First-principles data

We ran PET-OMat-S (machine-learned potential) on tetragonal ordered MgTe0.5Se0.5 (space group No. 123) and found that its mixing energy relative to MgSe and MgTe in the Fm-3m structure is 52.17 meV atom⁻¹.